{"formula": "LiSc₂NbO₆", "sg": "R3", "case": "+4.5% biaxial strain in the (0001) plane, other dimensions held", "xc": "DFT (PBEsol)", "strain-induced change in total energy [meV atom⁻¹]": 45.15, "average in-plane stress (tensile positive) [GPa]": 12.94}
{"formula": "NiAs-type MgTe", "sg": "P63/mmc", "case": "+4.5% shear strain between [1-100] and [11-20]", "xc": "MACE-MPA-0 (machine-learned potential)", "strain-induced change in total energy [meV atom⁻¹]": 3.652, "τ_shear [GPa]": 0.977}
{"formula": "pyrite-type magnesium dioxide", "case": "-3% biaxial strain in the (001) plane", "xc": "DFT-LDA", "strain-induced change in total energy [meV atom⁻¹]": 17.90, "average in-plane stress (tensile positive) [GPa]": -10.77}
{"formula": "C14H4S12", "sg": "P-1", "case": "+2.4% biaxial strain in the (010) plane", "xc": "rVV10", "strain-induced change in total energy [meV atom⁻¹]": 1.787, "average in-plane stress (tensile positive) [GPa]": 0.751}
{"formula": "RbScTe₂", "sg": "R3̄m", "case": "-0.5% uniaxial strain along [1-100]", "xc": "r2SCAN meta-GGA", "strain-induced change in total energy [meV atom⁻¹]": 0.126, "uniaxial tensile stress (negative in compression) [GPa]": -0.236}
{"formula": "ordered Cd₀.₅Hg₀.₅S", "sg": "Pna2₁", "case": "-0.75% biaxial strain in the (001) plane", "xc": "DFT (PBEsol)", "strain-induced change in total energy [meV atom⁻¹]": 0.833, "average in-plane stress (tensile positive) [GPa]": -0.711}
{"formula": "GeSi₆C", "sg": "P3m1", "case": "+1.5% biaxial strain in the (0001) plane", "xc": "PET-MAD-S 1.6 (machine-learned potential)", "strain-induced change in total energy [meV atom⁻¹]": 5.219, "average in-plane stress (tensile positive) [GPa]": 3.049}
{"formula": "ordered Sn₀.₅Ge₀.₅Si₂N₄", "sg": "Pm", "case": "+1% uniaxial strain along [100], other dimensions held", "xc": "DFT (PBEsol)", "strain-induced change in total energy [meV atom⁻¹]": 0.835, "uniaxial tensile stress (negative in compression) [GPa]": 2.548}
{"formula": "Cs2Bi2O5", "sg": "P1", "case": "-0.75% uniaxial strain along [100]", "xc": "r2SCAN meta-GGA", "strain-induced change in total energy [meV atom⁻¹]": 0.311, "uniaxial tensile stress (negative in compression) [GPa]": -0.579}
{"formula": "magnesium selenide", "sg": "R3m", "case": "+1% uniaxial strain along [1-100]", "xc": "r2SCAN meta-GGA", "strain-induced change in total energy [meV atom⁻¹]": 0.402, "uniaxial tensile stress (negative in compression) [GPa]": 0.493}
{"formula": "Cu₂MnGeS₄", "sg": "I4̄2m", "case": "+1% biaxial strain in the (001) plane", "xc": "SevenNet-0 (machine-learned potential)", "strain-induced change in total energy [meV atom⁻¹]": 0.704, "average in-plane stress (tensile positive) [GPa]": 0.591}
{"formula": "rhombohedral potassium metaniobate", "sg": "R3m", "case": "+1% biaxial strain in the (10-10) plane", "xc": "DFT-LDA", "strain-induced change in total energy [meV atom⁻¹]": 1.721, "average in-plane stress (tensile positive) [GPa]": 2.218}
{"formula": "2H-YCuO₂", "case": "-1.6% uniaxial strain along [0001]", "xc": "r2SCAN meta-GGA", "strain-induced change in total energy [meV atom⁻¹]": 2.702, "uniaxial tensile stress (negative in compression) [GPa]": -3.497}
{"formula": "CdHg₂S₂Se", "sg": "R3m", "case": "-2.25% biaxial strain in the (0001) plane, other dimensions held", "xc": "PET-OMAD-S (machine-learned potential)", "strain-induced change in total energy [meV atom⁻¹]": 10.93, "average in-plane stress (tensile positive) [GPa]": -3.101}
{"formula": "ordered In₀.₂₅Al₀.₇₅P₀.₇₅Sb₀.₂₅", "sg": "Pmm2", "case": "+3% biaxial strain in the (001) plane, other dimensions held", "xc": "DFT (PBEsol)", "strain-induced change in total energy [meV atom⁻¹]": 19.56, "average in-plane stress (tensile positive) [GPa]": 4.293}
{"formula": "In3Al2P2Sb3", "sg": "R3m", "case": "+1.5% uniaxial strain along [1-100]", "xc": "HSEsol", "strain-induced change in total energy [meV atom⁻¹]": 1.699, "uniaxial tensile stress (negative in compression) [GPa]": 1.200}
{"formula": "L12 TaRh3", "sg": "Pm-3m", "case": "+1.2% uniaxial strain along [001]", "xc": "PET-OMAD-S (machine-learned potential)", "strain-induced change in total energy [meV atom⁻¹]": 1.803, "uniaxial tensile stress (negative in compression) [GPa]": 3.457}
{"formula": "wurtzite GaP", "sg": "P63mc", "case": "-0.8% uniaxial strain along [11-20]", "xc": "DFT (PBEsol)", "strain-induced change in total energy [meV atom⁻¹]": 0.673, "uniaxial tensile stress (negative in compression) [GPa]": -1.140}
{"formula": "Rb₂PdH₆", "sg": "Fm3̄m", "case": "-0.8% uniaxial strain along [110]", "xc": "DFT-LDA", "strain-induced change in total energy [meV atom⁻¹]": 0.113, "uniaxial tensile stress (negative in compression) [GPa]": -0.168}
{"formula": "PbSnSeS", "sg": "Pmm2", "case": "+2% biaxial strain in the (100) plane", "xc": "r²SCAN+rVV10+SOC", "strain-induced change in total energy [meV atom⁻¹]": 5.653, "average in-plane stress (tensile positive) [GPa]": 1.598}
{"formula": "Ti₂Ag", "sg": "I4/mmm", "case": "+1.5% uniaxial strain along [100]", "xc": "SevenNet-l3i5 (machine-learned potential)", "strain-induced change in total energy [meV atom⁻¹]": 0.633, "uniaxial tensile stress (negative in compression) [GPa]": 0.770}
{"formula": "ordered Mg₀.₅Hg₀.₅S", "sg": "P3m1", "case": "+1.5% uniaxial strain along [1-100]", "xc": "r2SCAN meta-GGA", "strain-induced change in total energy [meV atom⁻¹]": 0.838, "uniaxial tensile stress (negative in compression) [GPa]": 0.744}
{"formula": "chalcopyrite copper indium selenide", "case": "-1.6% uniaxial strain along [110]", "xc": "PET-MAD-S 1.6 (machine-learned potential)", "strain-induced change in total energy [meV atom⁻¹]": 1.107, "uniaxial tensile stress (negative in compression) [GPa]": -0.898}
{"formula": "K₂Cd₂STeSe", "sg": "Cm", "case": "-0.75% biaxial strain in the (001) plane", "xc": "DFT (PBEsol)", "strain-induced change in total energy [meV atom⁻¹]": 0.485, "average in-plane stress (tensile positive) [GPa]": -0.248}